Computed values

Al16P8I13Br11 in P1, Te_I defect by the study of a defect (r2SCAN, along one configuration coordinate) => defect luminescence FWHM at room temperature 0.35 eV, defect Huang-Rhys factor S 11.0
rutile tin dioxide, Co_Sn defect by the study of a defect (r2SCAN, along one configuration coordinate) => defect luminescence FWHM at room temperature 0.48 eV, defect Huang-Rhys factor S 7.1